Calculated properties

cubic Be3HgS4 (space group P-43m)
functional: DFT (PBEsol)
cell volume (8 atoms): 134.4 Å³
volume per atom: 16.79 Å³

monoclinic ScCu2InO4 (space group C2/m)
functional: MACE-MPA-0 (machine-learned potential)
unit cell volume: 220.0 Å³
number of atoms in the cell: 16

tetragonal Ti2CuPd5 (space group I4/mmm)
functional: PET-OMat-S (machine-learned potential)
volume of the unit cell (Z = 2): 237.7 Å³

tetragonal Ag2AuTlTiTe4 (space group P-42m)
functional: hybrid DFT (HSE06)
unit-cell volume (9 atoms): 304.6 Å³

rhombohedral Ca4Au3Bi (space group R-3m)
functional: vdW-DF-cx
unit cell volume (hexagonal axes): 593.4 Å³
number of atoms in the cell: 24

UPd4Al (space group F-43m)
functional: DFT (r2SCAN)
volume of the unit cell: 411.9 Å³
number of formula units Z: 4

monoclinic Hg3MoO4 (space group P2/c)
functional: r²SCAN+rVV10
volume of the conventional unit cell (Z = 2): 316.3 Å³
volume per atom: 19.77 Å³

monoclinic Hg2MnTcF12 (space group C2/m)
functional: rev-vdW-DF2
remark: doubtful: the cell isn't fully relaxed
conventional cell volume: 436.9 Å³
number of atoms in the cell: 32
volume per atom: 13.65 Å³